Task: estimate the r²SCAN result for Ag6CdF12 (R-3).
Answer: net spin moment 0.2 Bohr magnetons per atom